Calculated properties

Task: estimate the r2SCAN result for tetragonal Na2ZrWN4 (I-4, tetragonal).
Answer: total magnetic moment 0.00 μB/formula unit

Task: estimate the TPSS result for cubic HfIrCoAl (F-43m, cubic) (remark: other calculations of this phase find no net moment).
Answer: magnetic moment per formula unit 1.0 μB

Q: What does revPBE+D3 give for B2 YRh?
A: The total spin moment is 0.00 μB/formula unit.

Task: estimate the r2SCAN result for tetragonal Hf3Cu2Sn (P4/nmm, tetragonal).
Answer: magnetic moment per formula unit 0.00 μB

Task: estimate the r2SCAN+D4 result for orthorhombic Au4BrCl3 (Pmm2, orthorhombic).
Answer: net moment per formula unit 0.00 μB

Task: estimate the r2SCAN+rVV10 result for tetragonal BiCu4O3 (P4/nbm, tetragonal).
Answer: net moment per formula unit 0.00 μB

Q: What does PBE0 give for monoclinic LuZn2Hf2F15 (P2/c, monoclinic)?
A: The magnetic moment is 0.00 μB/formula unit.

Task: estimate the r2SCAN+U result for orthorhombic Ni2O3 (Fddd, orthorhombic).
Answer: net magnetic moment per f.u. 0.00 μB

Q: What does r2SCAN give for inverse Heusler Mn2RuSi (F-43m, cubic)?
A: The magnetic moment is 2.0 μB/formula unit.